DFT results

formula & space group & case & theory & remark & formation energy with Fermi level in mid gap [eV] \\
\hline
SrY2O4 & Cmcm & La on Sr's site, in the growth that favours it most & r²SCAN with HSE06 band edges & - & -1.93 \\
clausthalite (lead monoselenide) & - & Se vacancy defect, under the most favorable growth conditions for the defect & r²SCAN+rVV10 with HSE06 band edges & further charges may be stable & 0.86 \\
AgCuGa2O4 (silver copper gallium oxide) & P-6m2, no. 187 & Si incorporated on the Ga sublattice, under the most favorable growth conditions for the defect & r²SCAN with HSE06 band edges & - & 1.32 \\
orthorhombic lanthanum yttriate & Pnma, no. 62 & Y-on-La antisite defect, under the most favorable growth conditions for the defect & r²SCAN with HSE06 band edges & further charges may be stable & 0.52 \\
Hf2Pd2AlSb (hafnium palladium aluminum antimonide) & I-42d, no. 122 & Al vacancy defect, under the most favorable growth conditions for the defect & r²SCAN with HSE06 band edges & - & 3.41 \\
In2TiO5 & Pnma & Ni on In's site, site 4c at 0.17 0.25 0.74, in the growth that favours it most & r²SCAN with HSE06 band edges & - & 1.23 \\
La3AlO6 & Cmc21 & Cl on O's site, site 4a at 0 0.45 0.69, in the growth that favours it most & r²SCAN with HSE06 band edges & further charges may be stable & 0.47 \\
HfS3 (hafnium trisulphide) & Cmcm, no. 63 & F incorporated on the S sublattice, Wyckoff 4c, x = 0, y = 0.72, z = 0.25, in the chemical potential limit that most favors the defect & r²SCAN+rVV10 with HSE06 band edges & - & 1.31 \\
BeAl2SiN4 & I-42m, no. 121 & Li incorporated on the Be sublattice, under the most favorable growth conditions for the defect & r²SCAN with HSE06 band edges & further charges may be stable & 1.12 \\
La4Al2O9 (lanthanum aluminum oxide) & P21/c, no. 14 & La vacancy defect, 4e (0.17, 0.63, 0.57), under optimal growth conditions for forming this defect & r²SCAN with HSE06 band edges & further charges may be stable & 2.04 \\
AgMnO4 & P21/c & Ag vacancy, in equilibrium with the phases into which the crystal would decompose & r²SCAN with HSE06 band edges & - & 1.46 \\
MgGa2SnAs4 (magnesium gallium tin arsenide) & I-42m, no. 121 & Al incorporated on the Sn sublattice, under the most favorable growth conditions for the defect & r²SCAN+rVV10 with HSE06 band edges & - & 0.41 \\
Sr2(CN2)Cl2 & C2/m, no. 12 & Si incorporated on the N sublattice, under the most favorable growth conditions for the defect & r²SCAN with HSE06 band edges & further charges may be stable & 4.61 \\
GaO (gallium(II) oxide) & P41212, no. 92 & O vacancy defect, under the most favorable growth conditions for the defect & r²SCAN with HSE06 band edges & - & 1.14 \\
ferroelectric orthorhombic hafnium(IV) oxide & - & C interstitial, under the most favorable growth conditions for the defect & r²SCAN with HSE06 band edges & - & 6.01 \\
Bi4Ge3O12 (bismuth orthogermanate) & I-43d, no. 220 & Cl incorporated on the O sublattice, under the most favorable growth conditions for the defect & r²SCAN with HSE06 band edges & further charges may be stable & 1.99 \\
Ca2Hf7O16 (calcium hafnium oxide) & R-3, no. 148 & Hf self-interstitial, under the most favorable growth conditions for the defect & r²SCAN with HSE06 band edges & - & 0.85 \\
CsAs2Se3 & Pnma, no. 62 & Se vacancy defect, position 8d, fractional coordinates 0.12, 0.51, 0.34, growth limit with the lowest E_form for this defect & r²SCAN+rVV10 with HSE06 band edges & further charges may be stable & 1.11 \\